Calculated properties

alpha-quartz SiO2 (space group P3221) by r²SCAN+U → unit cell volume (Z = 3) 113.7 Å³
beta-Si$_{3}$N$_{4}$ (space group P6$_{3}$/m, no. 176) by DFT (PBE) → volume of the unit cell (Z = 2) 148.9 Å³
RbNa$_{3}$Li$_{12}$Si$_{4}$O$_{16}$ (space group I4/m, no. 87) by r2SCAN meta-GGA → unit cell volume 738.7 Å³, number of formula units Z 2
HfZrNi (space group P42/mcm) by DFT (PBE) → unit cell volume 218.9 Å³, number of formula units Z 4
stronalsite (Na$_{2}$SrAl$_{4}$Si$_{4}$O$_{16}$) by r2SCAN meta-GGA → conventional cell volume 1391 Å³, number of formula units Z 4
CaHf$_{2}$Pt$_{2}$ (space group I4/mmm, no. 139) by r²SCAN+SOC → unit cell volume 225.0 Å³, number of formula units Z 2
SrMg$_{5}$ (space group P6/mmm, no. 191) by SevenNet-l3i5 (machine-learned potential) → unit cell volume 167.8 Å³, number of atoms in the cell 6, volume per atom 27.97 Å³
MgCo$_{2}$O$_{3}$ (space group C2/m, no. 12) by DFT (PBEsol) → cell volume V (24 atoms) 219.7 Å³
Ag$_{5}$AsO$_{6}$ (space group C2/m, no. 12) by r2SCAN meta-GGA → volume of the conventional unit cell 303.8 Å³, number of atoms in the cell 24
LiMnP (space group P4/nmm, no. 129) by r²SCAN+rVV10 → unit cell volume (6 atoms) 96.90 Å³, volume per atom 16.15 Å³
TaWRe$_{2}$P$_{4}$ (space group Amm2, no. 38) by r2SCAN meta-GGA → conventional cell volume (Z = 2) 232.6 Å³, volume per atom 14.54 Å³
Zn5STe4 (space group R3m) by PET-MAD-S 1.6 (machine-learned potential) → unit-cell volume (hexagonal axes, 30 atoms) 800.6 Å³, volume per atom 26.69 Å³
Pb$_{4}$Sn$_{4}$Se$_{2}$Te$_{5}$S (space group C2/m, no. 12) by CAM-B3LYP → unit cell volume 1036 Å³, number of formula units Z 2, volume per atom 32.36 Å³
ZnGa$_{2}$Se$_{2}$ (space group R$\bar{3}$m, no. 166) by DFT (PBEsol) → unit cell volume (hexagonal axes) 379.1 Å³, number of formula units Z 3, volume per atom 25.27 Å³
Y$_{2}$AsI$_{2}$ (space group R$\bar{3}$m, no. 166) by optB86b-vdW → cell volume V (hexagonal axes, 15 atoms) 465.5 Å³, volume per atom 31.03 Å³
FeSi2 (space group P4/mmm) by r2SCAN meta-GGA → conventional cell volume 36.67 Å³, number of atoms in the cell 3
Ti$_{2}$Se$_{5}$ (space group P1, no. 1) by r²SCAN+rVV10 → unit-cell volume 1491 Å³, number of atoms in the cell 63
TlInTi$_{2}$O$_{7}$ (space group C2, no. 5) by DFT (PBEsol) → unit-cell volume (22 atoms) 309.8 Å³, volume per atom 14.08 Å³
WSe$_{3}$ (space group P4/nmm, no. 129) by DFT (PBE) → unit cell volume 306.0 Å³, number of formula units Z 2, volume per atom 38.25 Å³
KMg$_{4}$SbBi$_{2}$ (space group P4/mmm, no. 123) by LAK → unit cell volume (8 atoms) 258.7 Å³
Cs$_{3}$NaAu$_{4}$ (space group Pm$\bar{3}$m, no. 221) by DFT (PBEsol) → unit cell volume 329.7 Å³, number of formula units Z 1
VSSe (space group P6$_{3}$mc, no. 186) by r²SCAN+rVV10 (remark: not the ground state; doubtful) → unit cell volume (6 atoms) 111.7 Å³
YWAs$_{3}$ (space group P2$_{1}$/m, no. 11) by r2SCAN meta-GGA → conventional cell volume (Z = 2) 301.4 Å³
CdPbP$_{2}$ (space group I$\bar{4}$2d, no. 122) by LAK → cell volume V (Z = 4) 456.0 Å³
2H-LiTaSe$_{2}$ by DFT (PBEsol) → conventional cell volume (Z = 2) 140.5 Å³
Cs$_{2}$HgSe$_{2}$ (space group C2/m, no. 12) by r2SCAN meta-GGA → unit cell volume (10 atoms) 442.2 Å³
Hf$_{2}$Ta$_{3}$Sb$_{4}$ (space group Cm, no. 8) by DFT (PBEsol) → unit cell volume (18 atoms) 387.2 Å³
La$_{2}$PdPtSn$_{4}$ (space group Amm2, no. 38) by r2SCAN meta-GGA → unit cell volume (16 atoms) 406.1 Å³, volume per atom 25.38 Å³
In$_{2}$PN (space group P$\bar{4}$m2, no. 115) by PET-OMAD-S (machine-learned potential) → unit cell volume (4 atoms) 80.13 Å³, volume per atom 20.03 Å³
ZrPd$_{2}$ (space group I4/mmm, no. 139) by DFT-LDA → unit-cell volume 97.87 Å³, number of atoms in the cell 6
LiCu3 (space group R-3m) by r2SCAN meta-GGA → cell volume V (hexagonal axes, Z = 3) 138.4 Å³
LiFeSi$_{2}$O$_{6}$ pyroxene (space group P2$_{1}$/c, no. 14) by r²SCAN+U → conventional cell volume (Z = 4) 416.0 Å³, volume per atom 10.40 Å³